Calculated properties

compound  symmetry  method  unscreened free-carrier plasma energy ħω_p [eV]  lowest principal unscreened plasma frequency [eV]  energy of the lowest plasmon mode [eV]  solar absorptance α_s (opaque) [%]  T_vis of a 10 nm film [%]  width of the photon-energy range with hyperbolic dispersion [eV]
ZnPd6Zr  P4/mmm  DFT (r2SCAN)  4.19  3.46  9.42  42  11  0.00